Calculated properties

Q: What does r2SCAN+rVV10 give for trigonal Br6CsMnY (P312)?
A: The total spin moment per formula unit is 5.00 μB.

Task: estimate the DFT-r2SCAN result for orthorhombic Al2FeV (Fmmm) (remark: another spin order may be lower).
Answer: magnetic moment per formula unit 3.86 μB

Q: What does r2SCAN+rVV10 give for Cs2NaIrF6 (R-3m)?
A: The net magnetisation is 0.00 μB per formula unit.

Task: estimate the r2SCAN+U result for Y3NiO6 (Cmc21).
Answer: total magnetic moment 3.0 μB/formula unit